Co-Pt-Cu compound Co3Pt12Cu (P4/mmm)
functional: r²SCAN
saturation magnetic polarisation Js: 0.46 T
spin polarisation P(EF): -2 %

CuMnNp2O8 (P-1)
functional: r²SCAN+U
saturation magnetic polarisation Js: 0.078 T

Mn-Pt-Sn compound Mn2Pt9Sn (P4/mmm)
functional: r²SCAN
saturation magnetic polarisation Js: 0.60 T
spin polarisation P(EF): 18 %

Sc2Zn3Ge (Pmm2)
functional: r²SCAN
saturation magnetic polarisation Js: 0.013 T
spin polarisation P(EF): -2 %

Co-Rh-Pt compound Co2RhPt (P4/mmm)
functional: r²SCAN
saturation magnetic polarisation Js: 1.22 T
spin polarisation P(EF): -55 %

Na4UPu3Se8 (sodium uranium plutonium selenide) (R-3m)
functional: r²SCAN+rVV10
saturation magnetic polarisation Js: 0.50 T

Ni-Rh compound NiRh4 (R-3m)
functional: r²SCAN
saturation magnetic polarisation Js: 0.21 T
spin polarisation P(EF): -19 %

Zr-V-Ga compound Zr6VGa2 (P-62m)
functional: r²SCAN
saturation magnetic polarisation Js: 0.044 T
spin polarisation P(EF): -4 %

MnCo3Sb12 (manganese cobalt antimonide) (R-3)
functional: r²SCAN
saturation magnetic polarisation Js: 0.061 T
spin polarisation P(EF): -96 %

CaHf3TiSe8 (calcium hafnium titanium selenide) (R-3m)
functional: r²SCAN+rVV10
saturation magnetic polarisation Js: 0.009 T
spin polarisation P(EF): -1 %

Eu5Ta4O15 (europium tantalum oxide) (P-3m1)
functional: r²SCAN
saturation magnetic polarisation Js: 0.26 T
spin polarisation P(EF): 73 %

NaCoRhF6 (sodium cobalt rhodium fluoride) (P312)
functional: r²SCAN+U
saturation magnetic polarisation Js: 0.30 T

GaCr2V2S8 (gallium chromium vanadium sulfide) (Imm2)
functional: r²SCAN
saturation magnetic polarisation Js: 0.44 T

Co3ZnC (Pm-3m)
functional: r²SCAN
saturation magnetic polarisation Js: 0.00 T
energy gain of the FM state over the most stable alternative spin configuration: -7 meV per magnetic atom

K3Eu(PO4)2 (P2_1/m)
functional: r²SCAN
saturation magnetic polarisation Js: 0.35 T

CsPb2NpCl8 (cesium lead neptunium chloride) (P-1)
functional: r²SCAN+U
saturation magnetic polarisation Js: 0.11 T

LiAgPuCl6 (lithium silver plutonium chloride) (P-31c)
functional: r²SCAN+rVV10
saturation magnetic polarisation Js: 0.21 T

K3BaAc2O6 (potassium barium actinium oxide) (C2/m)
functional: r²SCAN
saturation magnetic polarisation Js: 0.048 T
spin polarisation P(EF): -100 %

Ce8C4O3 (C2/m)
functional: r²SCAN
saturation magnetic polarisation Js: 0.30 T
spin polarisation P(EF): 52 %

Y5AuSb2 (yttrium gold antimonide) (Pnma)
functional: r²SCAN+rVV10
saturation magnetic polarisation Js: 0.065 T
spin polarisation P(EF): 1 %

ThPu2F11 (thorium plutonium fluoride) (Ibam)
functional: r²SCAN+U
saturation magnetic polarisation Js: 0.42 T
spin polarisation P(EF): 100 %

NaPu2Te3 (sodium plutonium telluride) (Immm)
functional: r²SCAN+rVV10
saturation magnetic polarisation Js: 0.66 T
spin polarisation P(EF): 100 %

MgMnTi(PO4)3 (Cc)
functional: r²SCAN+U
saturation magnetic polarisation Js: 0.22 T

Na2EuZnSb2 (sodium europium zinc antimonide) (Pmc2_1)
functional: r²SCAN+rVV10
saturation magnetic polarisation Js: 0.51 T
spin polarisation P(EF): 75 %

GdFe4B (P6/mmm)
functional: r²SCAN
saturation magnetic polarisation Js: 0.20 T
spin polarisation P(EF): -19 %

Cs2PaU2S6 (cesium protactinium uranium sulfide) (C2/m)
functional: r²SCAN+rVV10
saturation magnetic polarisation Js: 0.23 T

CrNi15Zn4 (P4/mmm)
functional: r²SCAN
saturation magnetic polarisation Js: 0.21 T
spin polarisation P(EF): -66 %

KGaPaBr6 (potassium gallium protactinium bromide) (P-31c)
functional: r²SCAN+rVV10
saturation magnetic polarisation Js: 0.035 T

Y-Mg-Co compound Y3MgCo8 (R3m)
functional: r²SCAN
saturation magnetic polarisation Js: 0.64 T
spin polarisation P(EF): -52 %

Mn-Rh-Ga compound MnRh5Ga4 (P4/mmm)
functional: r²SCAN
saturation magnetic polarisation Js: 0.40 T
spin polarisation P(EF): 7 %

CuAl2Se3S (P1)
functional: r²SCAN
saturation magnetic polarisation Js: 0.072 T
spin polarisation P(EF): -89 %

Ti-Ni compound TiNi7 (P-6m2)
functional: r²SCAN
saturation magnetic polarisation Js: 0.32 T
spin polarisation P(EF): -76 %